Compound	Space group	Method	Lowest optical phonon at the zone centre (negative if imaginary) [cm⁻¹]	Mean linear thermal expansion coefficient at 300 K [10⁻⁶/K]	Mean Grüneisen parameter at 300 K	Heat capacity at constant pressure at 300 K [J/(mol K)]	Entropy at 298.15 K [J/(mol K)]
SrPd	Cmcm	PBEsol	82.32	14.87	1.243	50.14	91.34